DFT results

- tetragonal CoPd2Ag (P4/mmm): r²SCAN Co 3d partial density of states at the Fermi level per eV per Co atom 1.31, Pd 4d partial density of states at the Fermi level per eV per Pd atom 0.52, Ag 4d partial density of states at the Fermi level per eV per Ag atom 0.062
- PuCoGa (P-62m): r²SCAN average volume per atom 17.3 Å³ per atom
- wurtzite ZnO (P63mc), Si on O's site: r2SCAN with HSE06 band edges (remark: further charges may be stable) ZPL position for hole capture by a center of charge +2 1.62 eV, d_FC (hole capture, initial charge state +2) 0.75 eV, average phonon energy ⟨ħω⟩ for hole trapping at a defect of charge +2 48 meV, lower-bound estimate of the Huang–Rhys parameter S for hole trapping in charge state +2 15.6, emission peak energy for radiative hole capture in charge state +2 0.87 eV
- cubic V6AgNi (Pm-3): PBEsol average volume per atom 13.1 Å³ per atom